Simulation summary

crystal	symmetry	theory	result
orthorhombic AlSbO4 (aluminum antimonate)	Pbcn, no. 60	r2SCAN meta-GGA	unit-cell volume (24 atoms) 237.6 Å³
Y6CAs2S3	C2/m	DFT (PBEsol)	unit-cell volume 503.3 Å³; number of atoms in the cell 24; volume per atom 20.97 Å³
wurtzite silicon carbide	-	PBE+D3(BJ)	unit-cell volume (4 atoms) 41.74 Å³
orthorhombic CuY2Ge	Amm2, no. 38	DFT (PBEsol)	unit-cell volume 174.3 Å³; number of formula units Z 2
orthorhombic AlTiO3	Pnma, no. 62	PET-OMat-S (machine-learned potential)	unit-cell volume (Z = 4) 186.3 Å³; volume per atom 9.314 Å³
monoclinic PdPt5Si3	C2, no. 5	PET-OMat-S (machine-learned potential)	unit-cell volume 283.0 Å³; number of formula units Z 2
PdGeF6	P-31c	r2SCAN meta-GGA	unit-cell volume 194.2 Å³; number of formula units Z 2
SnSrTa2O6	P4/mmm	r2SCAN meta-GGA	unit-cell volume (10 atoms) 131.5 Å³; volume per atom 13.15 Å³
orthorhombic ordered Pd3Li3ZnSn0.5Ge0.5	Fmm2, no. 42	DFT (PBE)	unit-cell volume 954.5 Å³; number of atoms in the cell 64
anti-CdI2-type dititanium oxide	-	r2SCAN+rVV10	unit-cell volume 36.26 Å³; number of formula units Z 1
tetragonal ordered ZnSn0.5Si0.5As2	I-42m, no. 121	r2SCAN meta-GGA	unit-cell volume (16 atoms) 371.7 Å³
orthorhombic Ni4YSi	Cmmm, no. 65	DFT-LDA	unit-cell volume (12 atoms) 152.3 Å³
cubic Al2LaBaO6	Fm-3m, no. 225	DFT (PBEsol)	unit-cell volume (40 atoms) 449.0 Å³; volume per atom 11.23 Å³
rhombohedral ordered InAs0.8Sb0.2	R3m, no. 160	vdW-DF-C09	unit-cell volume (hexagonal axes, 30 atoms) 903.6 Å³; volume per atom 30.12 Å³
hexagonal Re (rhenium)	P6_3/mmc, no. 194	PET-MAD-S 1.6 (machine-learned potential)	unit-cell volume (4 atoms) 58.99 Å³
hexagonal RhSc6Sb2	P-62m, no. 189	r2SCAN meta-GGA	unit-cell volume (Z = 1) 201.2 Å³; volume per atom 22.36 Å³
tetragonal GaCuSeTe	P4/mmm, no. 123	DFT (PBE)	unit-cell volume (4 atoms) 83.84 Å³
tetragonal CuRu2Ti	P4/mmm, no. 123	DFT (PBEsol)	unit-cell volume 52.73 Å³; number of atoms in the cell 4
hexagonal PbRh	P6/mmm, no. 191	HSEsol	unit-cell volume (Z = 3) 120.5 Å³
monoclinic Cd3Ag2Au4	C2/m, no. 12	r2SCAN meta-GGA	unit-cell volume 336.0 Å³; number of atoms in the cell 18
SrHgCd	P63/mmc	r2SCAN meta-GGA	unit-cell volume (Z = 2) 173.5 Å³
tetragonal Ir6RuHf	P4/mmm, no. 123	vdW-DF	unit-cell volume (8 atoms) 124.2 Å³
Ta5Mo3	Im-3m	MACE-MPA-0 (machine-learned potential)	unit-cell volume 274.8 Å³; number of atoms in the cell 16
SrAl2ZrO6	R32	rigid-ion Morse (force field)	unit-cell volume (hexagonal axes, Z = 3) 311.9 Å³